DFT results

## HoKS₂ in R-3m, p-type conduction
r2SCAN with spin–orbit coupling results
max. power factor/τ (T = 300 K): 7.9 ×10¹⁰ W/(m K² s)
max. power factor/τ (T = 600 K): 20 ×10¹⁰ W/(m K² s)
max. power factor/τ (T = 900 K): 39 ×10¹⁰ W/(m K² s)

## samarium pyrosilicate in P-1
r2SCAN meta-GGA results
single-crystal elastic constant C24: 0.4 GPa
single-crystal elastic constant C25: 1.4 GPa
single-crystal elastic constant C26: 10.6 GPa
single-crystal elastic constant C34: 2.7 GPa
single-crystal elastic constant C35: 34.2 GPa
single-crystal elastic constant C36: -1.1 GPa

## Nb₂Ba₂O₇ in C2/m
r2SCAN meta-GGA results
VB1–VB2 splitting: 0.05 eV

## Pd₃Ni₄ in I4/mmm
DFT-LDA results
DOS within ~0.2 eV of E_F: 1.645 states/eV per atom
spin polarisation in the vicinity of the Fermi level: -66.32 %
largest atomic spin magnetic moment: 0.694 μB

## MoNbB (151) in Cmcm
r2SCAN meta-GGA results
work function φ: 3.85 eV

## Cu₈Rb₃Se₆ in C2/m
r2SCAN meta-GGA results
shortest Cu–Se bond length: 2.36 angstrom
shortest Rb–Se bond length: 3.43 angstrom

## Au₂Nb₃ in I4/mmm
r2SCAN meta-GGA results
4d-projected local density of states at the Fermi level per eV per niobium atom: 0.87
5d-projected local density of states at the Fermi level per eV per gold atom: 0.10

## BaZnBO₃F in P-6, Al incorporated on the Zn sublattice (AlZn), under the most favorable growth conditions for the defect
r2SCAN with HSE06 band edges results
E_f(q = +1, E_F = E_VBM): -2.99 eV
E_f(q = -1, E_F = E_VBM): 6.95 eV

## InAg₂CaS₄ in I-42m
r2SCAN meta-GGA results
VLT (10 nm film): 81 %
width of the hyperbolic frequency range: 0.84 eV
mean imaginary part of the interband dielectric function from 800 to 2500 nm: 0.48

## CaAg2SnS4 in I222
r2SCAN shifted to the HSE06 gap results
refractive index n_a at 589 nm: 2.68
refractive index n_b at 589 nm: 2.50
n_c(589 nm): 2.70

## Ho₂PrNa₃Se₆ in C2/m
r2SCAN+rVV10 results
remark: 4f levels left out
formation energy relative to the convex hull: 6 meV/atom
theoretical density: 5.47 g cm⁻³

## CuGaGe2P4 in P-42m, temperature: 300
r2SCAN+rVV10 results
LTC in the direction of easiest heat flow at 300 K from the phonon Boltzmann equation at the r2SCAN level: 61.38 W m-1 K-1
mean κ_lat at 300 K with no phonon–isotope scattering (r2SCAN phonon BTE): 66.62 W m-1 K-1
four-phonon scattering rate of heat-carrying phonons normalized to their total rate at 300 K (Boltzmann equation, r2SCAN functional): 11.0 %
MFP below which phonons contribute 50% of κ_lat at 300 K (r²SCAN, BTE): 416.2 nm
lattice thermal conductivity along the a axis at 300 K from the Boltzmann transport equation with r2SCAN: 61.38 W m-1 K-1
phonon thermal conductivity along b at 300 K from r²SCAN Boltzmann transport calculations: 61.38 W m-1 K-1